Calculations on Be4SeO7 (space group F-43m) with r²SCAN yield a cell volume (48 atoms) of 404.6 Å³.